With DFT (r2SCAN), we obtain for Sc3Ru (space group Cmcm) an absorptive part of the interband relative permittivity at 0.5 eV of 61, an absorptive part of the interband relative permittivity at 0.75 eV of 45, an absorptive part of the interband relative permittivity at 1 eV of 40, an absorptive part of the interband relative permittivity at 1.25 eV of 30, an absorptive part of the interband relative permittivity at 1.5 eV of 25 and an absorptive part of the interband relative permittivity at 2 eV of 19. Calculations on UNbB4 (space group P6/mmm) with DFT (r2SCAN) yield an absorptive part of the interband relative permittivity at 3 eV of 18 and an absorptive part of the interband relative permittivity at 5 eV of 11. Calculations on MgInSn4 (space group C2/m) with DFT (r2SCAN) yield an absorptive part of the interband relative permittivity at 0.5 eV of 152, an absorptive part of the interband relative permittivity at 0.75 eV of 94, an absorptive part of the interband relative permittivity at 1 eV of 62, an absorptive part of the interband relative permittivity at 1.25 eV of 43, an absorptive part of the interband relative permittivity at 1.5 eV of 29 and an absorptive part of the interband relative permittivity at 2 eV of 20. Calculations on Ag5Zn4Ga (space group P4/mmm) with DFT (r2SCAN) yield an absorptive part of the interband relative permittivity at 0.5 eV of 66, an absorptive part of the interband relative permittivity at 0.75 eV of 33, an absorptive part of the interband relative permittivity at 1 eV of 16, an absorptive part of the interband relative permittivity at 1.25 eV of 12, an absorptive part of the interband relative permittivity at 1.5 eV of 12 and an absorptive part of the interband relative permittivity at 2 eV of 13. With DFT (r2SCAN), we obtain for CaLaIr (space group Pnma) an absorptive part of the interband relative permittivity at 0.5 eV of 49, an absorptive part of the interband relative permittivity at 0.75 eV of 38, an absorptive part of the interband relative permittivity at 1 eV of 28, an absorptive part of the interband relative permittivity at 1.25 eV of 23, an absorptive part of the interband relative permittivity at 1.5 eV of 16 and an absorptive part of the interband relative permittivity at 2 eV of 11. Calculations on CaMgSn (space group P-62m) with DFT (r2SCAN) yield an absorptive part of the interband relative permittivity at 3 eV of 15 and an absorptive part of the interband relative permittivity at 5 eV of 4.6. With DFT (r2SCAN), we obtain for LaYIrPd (space group F-43m) an absorptive part of the interband relative permittivity at 0.5 eV of 21, an absorptive part of the interband relative permittivity at 0.75 eV of 12, an absorptive part of the interband relative permittivity at 1 eV of 22, an absorptive part of the interband relative permittivity at 1.25 eV of 27, an absorptive part of the interband relative permittivity at 1.5 eV of 26 and an absorptive part of the interband relative permittivity at 2 eV of 15. With DFT (r2SCAN), we obtain for Au3Zn2In2 (space group C2/m) an absorptive part of the interband relative permittivity at 3 eV of 10 and an absorptive part of the interband relative permittivity at 5 eV of 3.3. With DFT (r2SCAN), we obtain for TaNbSb4 (space group Cm) an absorptive part of the interband relative permittivity at 3 eV of 22 and an absorptive part of the interband relative permittivity at 5 eV of 15. Calculations on Cu2Sb-type Mn2Sb with DFT (r2SCAN) yield an absorptive part of the interband relative permittivity at 3 eV of 11 and an absorptive part of the interband relative permittivity at 5 eV of 10. Calculations on SrAgZn2Ge (space group Imm2) with DFT (r2SCAN) yield an absorptive part of the interband relative permittivity at 3 eV of 14 and an absorptive part of the interband relative permittivity at 5 eV of 5.1. Calculations on Ni2CuAuN (space group P4/mmm) with DFT (r2SCAN) yield an absorptive part of the interband relative permittivity at 3 eV of 11 and an absorptive part of the interband relative permittivity at 5 eV of 8.7.